Calculated properties

| crystal | symmetry | case | theory | result |
|---|---|---|---|---|
| Zr3Rh5 | Cmmm | - | r2SCAN meta-GGA | λ_dip (reflectance) 490 nm; reflectance at the dip minimum 49 % |
| trirutile magnesium ditantalate | - | mobile holes (h⁺) | r2SCAN+SOC | highest power factor normalised by the relaxation time at 300 K 5.9 ×10¹⁰ W/(m K² s); highest power factor normalised by the relaxation time at 600 K 15 ×10¹⁰ W/(m K² s); highest power factor normalised by the relaxation time at 900 K 26 ×10¹⁰ W/(m K² s) |